Task: estimate the DFT (r2SCAN) result for Cs2BrCl (space group P4/mmm).
Answer: volume 38.1 Å³/atom